First-principles data

[SevenNet-l3i5 (machine-learned potential)] GdPd2In3 (P6/mmm): volume of the conventional unit cell (Z = 1) = 130.5 Å³
[r2SCAN] ThP (Fm-3m): unit cell volume = 202.2 Å³, number of formula units Z = 4
[PET-OMAD-S (machine-learned potential)] NaSrHg2 (Fm-3m): cell volume = 438.9 Å³, number of formula units Z = 4, volume per atom = 27.43 Å³
[optB88-vdW] CrHfWN3 (P3m1): volume of the unit cell = 61.31 Å³, number of formula units Z = 1
[LDA] 2H graphite (carbon) (remark: doubtful: the pseudopotential, basis or grid may have caused an error): volume of the conventional unit cell (4 atoms) = 33.27 Å³
[r2SCAN] AgBiSnS3 (Cmc21): cell volume = 1316 Å³, number of atoms in the cell = 48
[HISS] La5YIn2N2 (I4/mmm): cell volume V = 525.9 Å³, number of atoms in the cell = 20
[r2SCAN] Rh3PbGe2 (P6/mmm): unit-cell volume (Z = 1) = 105.4 Å³
[r2SCAN] RhGaAl (I4mm): cell volume V (Z = 2) = 83.94 Å³
[r²SCAN+rVV10] Sr5As2OSe (Cmc21): unit-cell volume (Z = 4) = 1022 Å³
[HSEsol] Sn2Ta2O7 (Fd-3m): volume of the conventional unit cell (88 atoms) = 1174 Å³
[HSE06] Ba3GeI2 (C2/m): cell volume V = 1082 Å³, number of formula units Z = 4
[PET-MAD-S 1.6 (machine-learned potential)] LiBeBi (P63/mmc): volume of the conventional unit cell (Z = 2) = 125.5 Å³, volume per atom = 20.92 Å³
[r2SCAN] Cu2MgHfSe4 (P-3m1): volume of the conventional unit cell = 166.2 Å³, number of formula units Z = 1
[rev-vdW-DF2] KSb5S8 (Pc): volume of the conventional unit cell = 1443 Å³, number of formula units Z = 4
[r2SCAN] Mg2Ge3O8 (P4332): unit cell volume (Z = 4) = 561.6 Å³